{"compound": "Na2Mn2S3", "space_group": "C2/c, no. 15", "method": "HSE", "computed smallest valence-to-conduction band separation at the same k-point [eV]": 3.47}
{"compound": "Pd4Ag2ZnHg", "space_group": "P4/mmm", "system": "1 + 1 superlattice", "method": "MACE-MPA-0 (machine-learned potential)", "cell volume per atom [Å3/atom]": 16.6}